DFT results

| Formula | Symmetry | Theory | Remark | Result |
|---|---|---|---|---|
| tetradymite Bi2STe2 | - | rev-vdW-DF2 | - | cell volume V (hexagonal axes) 474.7 Å³; number of atoms in the cell 15 |
| monoclinic In3Al2Ga2SbAs6 | #8 | SevenNet-l3i5 (machine-learned potential) | - | cell volume V (Z = 2) 755.3 Å³ |
| tetragonal ScCo4Si2 | #136 | DFT (r2SCAN) | - | cell volume V 176.1 Å³; number of atoms in the cell 14; volume per atom 12.58 Å³ |
| orthorhombic CdPt2In | #25 | BEEF-vdW | - | cell volume V 73.34 Å³; number of formula units Z 1; volume per atom 18.33 Å³ |
| monoclinic InAl3N2As2 | #8 | DFT (PBEsol) | - | cell volume V 270.4 Å³; number of formula units Z 2 |
| triclinic HgGaCl4 | #2 | PET-MAD-S 1.6+D3(BJ) (machine-learned potential) | - | cell volume V 322.4 Å³; number of formula units Z 2; volume per atom 26.86 Å³ |
| monoclinic CdP4 (cadmium tetraphosphide) | #14 | DFT (r2SCAN) | - | cell volume V 206.9 Å³; number of atoms in the cell 10; volume per atom 20.69 Å³ |
| WRu2Zn | P4/mmm | PET-OMat-S (machine-learned potential) | - | cell volume V 57.79 Å³; number of formula units Z 1 |
| tetragonal CdCo2O3 | #119 | DFT (PBE) | not the ground state | cell volume V 159.2 Å³; number of formula units Z 2; volume per atom 13.27 Å³ |
| orthorhombic YBC | #63 | DFT (PBE) | - | cell volume V (12 atoms) 155.3 Å³; volume per atom 12.94 Å³ |
| monoclinic Zn7MnV16O48 | #12 | DFT (r2SCAN) | - | cell volume V (144 atoms) 1603 Å³ |
| tetragonal CsLaBi2O7 | #123 | DFT (r2SCAN) | - | cell volume V (11 atoms) 192.7 Å³ |
| orthorhombic Ga6AlSb7 | #44 | DFT (PBEsol) | - | cell volume V 802.6 Å³; number of atoms in the cell 28; volume per atom 28.66 Å³ |
| trigonal SnWS2Se2 | #156 | optB88-vdW | - | cell volume V (Z = 1) 134.3 Å³ |
| tetragonal Pb5S2SeTe2 | #107 | DFT (LDA) | - | cell volume V 581.0 Å³; number of formula units Z 2; volume per atom 29.05 Å³ |
| B2 barium telluride | - | r2SCAN+rVV10 | - | cell volume V 74.96 Å³; number of formula units Z 1 |
| B2 CaTl | - | DFT (PBEsol) | - | cell volume V (Z = 1) 55.76 Å³; volume per atom 27.88 Å³ |
| BaZnO2 | R-3m | PET-OMAD-S (machine-learned potential) | - | cell volume V (hexagonal axes, 12 atoms) 263.0 Å³ |
| Al6PAs2Sb3 | Cm | PET-MAD-S 1.6 (machine-learned potential) | - | cell volume V (Z = 2) 615.9 Å³ |
| rhombohedral Zn2STe | #160 | PBE+U | - | cell volume V (hexagonal axes) 292.5 Å³; number of atoms in the cell 12 |
| tetragonal InCuF2Cl2 | #99 | r2SCAN+rVV10 | - | cell volume V (Z = 1) 97.50 Å³ |
| HgTaSe2 | P-6m2 | r2SCAN+rVV10 | - | cell volume V 100.9 Å³; number of formula units Z 1 |
| orthorhombic Sm5NiBi2 | #55 | DFT (r2SCAN) | - | cell volume V 467.2 Å³; number of atoms in the cell 16 |
| rhombohedral HgSiAsBi | #160 | DFT (LDA) | - | cell volume V (hexagonal axes, Z = 3) 335.7 Å³ |